Calculated properties

crystal & symmetry & functional & remark & result \\
\hline
Co3TiTa2Te6 & P31m & r2SCAN+rVV10 & - & unit-cell volume (12 atoms) 284.8 Å³ \\
gadolinium zirconate & Fd-3m, no. 227 & r2SCAN & - & unit-cell volume 1182 Å³; number of atoms in the cell 88; volume per atom 13.43 Å³ \\
Ba2MgZnN & P4/mmm, no. 123 & SCAN+rVV10 & - & unit-cell volume 135.3 Å³; number of formula units Z 1; volume per atom 27.06 Å³ \\
CoPd14Tl5BH4 & P4/m, no. 83 & r2SCAN & - & unit-cell volume (Z = 1) 344.5 Å³ \\
PbSnSe2 & R-3m, no. 166 & PBE & - & unit-cell volume (hexagonal axes) 345.4 Å³; number of atoms in the cell 12 \\
hcp Zn & P63/mmc & r2SCAN & doubtful: the k-mesh, or the interpolation on it, may be too coarse & unit-cell volume 28.73 Å³; number of atoms in the cell 2 \\
platinum(IV) oxide & P-31m, no. 162 & HSE06+D3 & - & unit-cell volume 92.52 Å³; number of atoms in the cell 9 \\
HgZn2SeTe2 & Imm2 & PBEsol & - & unit-cell volume 335.9 Å³; number of atoms in the cell 12; volume per atom 27.99 Å³ \\
Ga3AlP3Sb & Amm2, no. 38 & HSE06 & - & unit-cell volume 358.4 Å³; number of formula units Z 2 \\
ordered Sn0.5Ge0.5 & P2, no. 3 & PBEsol & - & unit-cell volume 270.9 Å³; number of atoms in the cell 12 \\
MgBe2Sb2 & P-3m1, no. 164 & r2SCAN & - & unit-cell volume 101.2 Å³; number of formula units Z 1 \\
Zn4SSeTe2 & Cm, no. 8 & PET-OMat-S (machine-learned potential) & - & unit-cell volume 410.6 Å³; number of formula units Z 2 \\
La2BiGaBr3 & P4/mmm, no. 123 & r2SCAN & - & unit-cell volume 238.1 Å³; number of atoms in the cell 7 \\
Na5U2Cl12 & P-1, no. 2 & r2SCAN+U & - & unit-cell volume (Z = 1) 475.2 Å³ \\
Hf2TaTiO8 & Pm, no. 6 & MACE-MPA-0 (machine-learned potential) & - & unit-cell volume 132.4 Å³; number of atoms in the cell 12 \\
powellite (calcium molybdenum oxide) & - & mBEEF & - & unit-cell volume 323.1 Å³; number of formula units Z 4 \\
LaAuCu2 & R3m, no. 160 & r2SCAN & - & unit-cell volume (hexagonal axes, Z = 3) 243.0 Å³ \\
Pb3P2Se6 & P-3, no. 147 & PET-OMAD-S (machine-learned potential) & - & unit-cell volume (Z = 1) 304.7 Å³ \\
cobalt metal & Fm-3m, no. 225 & r2SCAN & - & unit-cell volume (4 atoms) 43.28 Å³ \\
K2PdO2 & Immm, no. 71 & r2SCAN & - & unit-cell volume (10 atoms) 161.0 Å³ \\
Zr5V5Si6 & Amm2, no. 38 & r2SCAN & - & unit-cell volume 509.4 Å³; number of formula units Z 2 \\
MnFe & P4/nmm, no. 129 & MEAM (force field) & - & unit-cell volume 48.09 Å³; number of formula units Z 2 \\
La2TiInO6 & P4/mmm & MACE-MPA-0 (machine-learned potential) & - & unit-cell volume (10 atoms) 134.0 Å³ \\
caesium hexafluorozirconate & P-3m1, no. 164 & PET-OMat-S (machine-learned potential) & - & unit-cell volume (9 atoms) 188.9 Å³ \\